DFT results

We ran r²SCAN on Ru5Ti4Hf (#123) and found that its electrons per atom (filled shells, Hf 5d) is 2.9, its band centre from the Fermi level (filled shells, Hf 5d) is -3.17 eV, its electrons per atom (filled shells, Ti 3d) is 2.7, its band centre from the Fermi level (filled shells, Ti 3d) is -2.73 eV, its electrons per atom (filled shells, Ru 4d) is 7.4 and its band centre from the Fermi level (filled shells, Ru 4d) is -3.00 eV.
When TlCuPuSe3 (Cmcm) is calculated with r²SCAN+rVV10, the electrons per atom (filled shells, Pu 5f) is 5.1, the band centre from the valence band top (filled shells, Pu 5f) is -1.36 eV, the electrons per atom (filled shells, Se 4p) is 4.4 and the band centre from the valence band top (filled shells, Se 4p) is -2.51 eV.
We ran r²SCAN on NaLaW2O8 (I-4) and found that its electrons per atom (filled shells, O 2p) is 4.8 and its band centre from the valence band top (filled shells, O 2p) is -1.94 eV.
We ran r²SCAN on CrTlO4 (#62) and found that its electrons per atom (filled shells, Tl 6s) is 1.3, its band centre from the valence band top (filled shells, Tl 6s) is -2.62 eV, its electrons per atom (filled shells, Tl 6p) is 0.5, its band centre from the valence band top (filled shells, Tl 6p) is -3.23 eV, its electrons per atom (filled shells, Cr 3d) is 3.9 and its band centre from the valence band top (filled shells, Cr 3d) is -3.56 eV.
When RuFeYSi2 (#119) is calculated with r²SCAN, the electrons per atom (filled shells, Si 3p) is 3.0 and the band centre from the Fermi level (filled shells, Si 3p) is -3.66 eV.
We ran r²SCAN+rVV10 on C6H8Cl2N4O8 (P21/c) and found that its electrons per atom (filled shells, N 2p) is 3.4, its band centre from the valence band top (filled shells, N 2p) is -6.66 eV, its electrons per atom (filled shells, Cl 3p) is 1.4 and its band centre from the valence band top (filled shells, Cl 3p) is -7.73 eV.
When Ba3AcMn2O8 (Amm2) is calculated with r²SCAN+U, the electrons per atom (filled shells, Ac 5f) is 0.4, the band centre from the Fermi level (filled shells, Ac 5f) is -3.25 eV, the electrons per atom (filled shells, O 2p) is 5.1 and the band centre from the Fermi level (filled shells, O 2p) is -2.94 eV.
When NbTl2Cl6 (#139) is calculated with r²SCAN+rVV10, the electrons per atom (filled shells, Tl 6s) is 2.0, the band centre from the valence band top (filled shells, Tl 6s) is -4.97 eV, the electrons per atom (filled shells, Tl 6p) is 0.7, the electrons per atom (filled shells, Nb 4d) is 3.5, the electrons per atom (filled shells, Cl 3p) is 5.4 and the band centre from the valence band top (filled shells, Cl 3p) is -3.99 eV.
When Ni7SbAs2 (#139) is calculated with r²SCAN, the electrons per atom (filled shells, As 4s) is 1.6, the band centre from the Fermi level (filled shells, As 4s) is -12.93 eV, the electrons per atom (filled shells, As 4p) is 3.9 and the band centre from the Fermi level (filled shells, As 4p) is -5.37 eV.
We ran r²SCAN on PdRhHfSc (#216) and found that its electrons per atom (filled shells, Sc 3d) is 1.7, its band centre from the Fermi level (filled shells, Sc 3d) is -2.74 eV, its electrons per atom (filled shells, Hf 5d) is 2.9, its band centre from the Fermi level (filled shells, Hf 5d) is -2.95 eV, its electrons per atom (filled shells, Rh 4d) is 8.4 and its band centre from the Fermi level (filled shells, Rh 4d) is -3.08 eV.
We ran r²SCAN+U on Mn2BiLaO6 (#26) and found that its electrons per atom (filled shells, La 5d) is 1.2, its band centre from the valence band top (filled shells, La 5d) is -4.07 eV, its electrons per atom (filled shells, La 4f) is 0.2, its band centre from the valence band top (filled shells, La 4f) is -3.07 eV, its electrons per atom (filled shells, Bi 6s) is 1.8 and its band centre from the valence band top (filled shells, Bi 6s) is -9.45 eV.
We ran r²SCAN on RhPtCuIn (F-43m) and found that its electrons per atom (filled shells, In 5s) is 1.1, its band centre from the Fermi level (filled shells, In 5s) is -6.57 eV, its electrons per atom (filled shells, In 5p) is 2.2 and its band centre from the Fermi level (filled shells, In 5p) is -3.96 eV.